First-principles data

When Cu6Fe2GeS8 (space group P-4m2, tetragonal) is calculated with MACE-MPA-0 (machine-learned potential) (remark: not the ground state), the isotropic shear modulus μ (Hill approximation) is 32.64 GPa, the VRH Young's modulus is 84.65 GPa, the C11 is 121.1 GPa, the C12 is 36.66 GPa, the C13 is 54.44 GPa and the C33 is 92.14 GPa.
We ran r2SCAN+rVV10 on Y2P (space group R-3m, rhombohedral) (remark: metallic, and in good metals electrons carry most of the heat) and found that its K/G is 1.91, its longitudinal sound velocity is 4.85 km/s, its sound velocity v_T (shear mode) is 2.69 km/s, its Debye sound velocity v_D is 3.00 km/s, its Θ_D is 296 K and its κ_ph,min is 0.63 W m⁻¹ K⁻¹.